Simulation summary

* TiAuCuIn (F-43m): r²SCAN conventional cell volume (16 atoms) 265.5 Å³, volume per atom 16.59 Å³